* O5PTa in P4/nmm, #129, under an applied pressure of 20 GPa: HSE12s calculated lowest direct bandgap 6.370 eV
* LaLuNb2O8 in Cm, #8: DFT-r2SCAN average bond length from La to its 9 closest atoms 2.618 angstrom, average bond length from Lu to its 9 closest atoms 2.564 angstrom
* Ca2Ga in Pnma, #62: DFT-r2SCAN ωp 1.80 eV, Fermi velocity vF (rms) 2.15 ×10⁵ m/s, ρλ 38.2 ×10⁻¹⁶ Ω m², smallest intraband plasma frequency 1.39 eV, ωp,max 2.10 eV, resistivity scaling figure of merit ρλ for the best axis 25.6 ×10⁻¹⁶ Ω m²
* Rb2CaPuO6 in Fm-3m: DFT-r2SCAN calculated lowest direct energy gap with spin–orbit effects 0.36 eV
* Ir7W in Fm-3m, #225, (110)-oriented surface: DFT-r2SCAN work function 4.92 eV
* KSbZn in P63/mmc, #194: DFT-HSE06 calculated direct gap Eg^dir 1.42 eV, calculated Eg^SOC 1.20 eV, calculated lowest direct energy gap with spin–orbit effects 1.20 eV
* C11H9N5S in P-1: r2SCAN+rVV10 elastic stiffness constant C45 -1.8 GPa, elastic stiffness constant C46 2.7 GPa, elastic stiffness constant C56 -0.1 GPa
* Ho2Ge2O7 in P41212: DFT-r2SCAN per-atom electron population of the occupied O(2p) states 5.0, barycentre of the filled part of the O 2p band referenced to the valence band edge Ev -1.78 eV
* Ca3Pd4Sr3 in Amm2, #38: DFT-r2SCAN calculated bandgap 0.00 eV
* Co3InS2Sn in R-3m, #166: DFT-r2SCAN modulus of rigidity (G) 72.0 GPa, elastic modulus 178 GPa, transverse contraction ratio 0.24, D_calc 7.32 g cm⁻³, inverse volume compressibility 113 GPa, universal elastic anisotropy index 0.23
* Hg3Se5Zn2 in R3m, #160: DFT (LDA) V/N 25.5 Å³/atom
* Br2IInSn in C2/m, #12: DFT-HSE06 mean I NN distance 3.216 angstrom, mean Br NN distance 2.860 angstrom
* Ba3C3N3Rh in P63/m, #176: HSE06 + SOC intrinsic carrier concentration at 600 K 1.5e+16 cm^-3, intrinsic carrier concentration at 900 K 6.1e+17 cm^-3
* Mn2O3 in R-3, #148: r2SCAN+U me* (∥ ab) 2.9 mₑ, c-axis electron effective mass 17 mₑ
* Ca2In7Sn2 in C2/m: DFT-r2SCAN spectral width of the hyperbolic regime 0.00 eV, average imaginary part of the interband relative permittivity (800–2500 nm) 77
* rock-salt BrNa in Fm-3m, #225, geometry optimized at the r²SCAN+rVV10 level: G₀W₀@HSE06 calculated direct gap Eg^dir 7.48 eV [experiment: band gap 7.5 eV (NaCl structure, approximate value)]
* Nd2Zr3O9 in P-1: DFT-HSE06 (remark: 4f levels left out) calculated direct gap Eg^dir 5.46 eV, calculated Eg^SOC 5.45 eV
* cubic CdS in F-43m, #216: r2SCAN with HSE06 band edges p-type pinning energy E_pin(p) − E_VBM -0.05 eV, n-type doping limit below the CBM -0.96 eV
* GaInO4Zn in P2/m, #10, H interstitial paired with a F interstitial, long-range-ordered alloy: DFT-HSE06 (remark: F_i–H_i(+2) is lower with its parts further apart; the host may rearrange around F_i–H_i(+2); shallow levels aren't counted) highest stable q 2 e
* In7La3Rh4 in C2/m, #12: DFT-r2SCAN bare conduction-electron plasma energy Ep 3.22 eV, minimum unscreened ħω_p over polarizations 2.13 eV, first (lowest) plasmon energy 12.16 eV, −ε′/ε″ (633 nm) 0.32, absorptance averaged over the solar spectrum in the opaque limit 39 %, daylight transmittance of a 10 nm film 27 %
* Cu2MgSe4Ti in I-42m, #121: DFT-r2SCAN ion-clamped dielectric constant 9.64, ionic contribution to the dielectric constant 2.90, index of refraction 3.10, birefringence 0.359, sub-bandgap reflectance 0.263, optical polarizability 32.3 Å³ per formula unit
* CoInY4 in F-43m, #216: DFT-r2SCAN slope of ln(magnetic moment) vs. ln(volume) 5.52, inverse volume compressibility 53.4 GPa
* O7PV3 in R3m, #160: DFT-HSE06 highest spin magnetic moment among all atomic sites 1.636 μB
* film of hexagonal Pd2Si (11-21) on rhombohedral Ga2O3 (01-12): r2SCAN+rVV10 smallest cross-interface atomic separation 1.68 angstrom, dipole potential step across the interface 0.49 eV
* BaBe2Si2O7 in Pmn21, Ni on Be's site, in the growth that favours it most: r2SCAN with HSE06 band edges midgap formation energy 1.09 eV
* C14H14BrNO4 in P21, #4: r2SCAN+rVV10 distance to the convex hull 328 meV atom⁻¹, cohesive energy of the solid 4.83 eV/atom, D_calc 1.68 g cm⁻³
* Pb8S2Se5Te in I4/mmm, #139: r2SCANh calculated bandgap 0.92 eV
* AlGaS2 in C2/c, #15: r2SCAN+rVV10 formation energy from the elements -0.81 eV/atom
* Li2NbO3 in C2/m, #12: HSE06 + SOC undoped Seebeck coefficient at 900 K -57 μV K⁻¹
* SrGa4O7 in C2/c, -0.8% uniaxial strain along [001]: DFT-HSE06 longest O bond length in the first coordination shell 1.885 angstrom, ⟨ε⊥⟩ 0.221 %
* Br3FrRb2 in P-3m1, #164: DFT-PBEsol formation energy from the elements -1.84 eV/atom
* Ge4HfSc in Amm2, #38: DFT-r2SCAN orbital-resolved DOS at EF for Sc 3d (eV⁻¹ per Sc atom) 0.43, orbital-resolved DOS at EF for Hf 5d (eV⁻¹ per Hf atom) 0.37, orbital-resolved DOS at EF for Ge 4s (eV⁻¹ per Ge atom) 0.020, orbital-resolved DOS at EF for Ge 4p (eV⁻¹ per Ge atom) 0.16